Simulation summary

compound & space group & theory & theoretical Eg (direct) [eV] & bandgap calculated with spin–orbit coupling (SOC) [eV] \\
\hline
Li2CdSiO4 & Pnma & HSE06 & 4.76 & 4.61 \\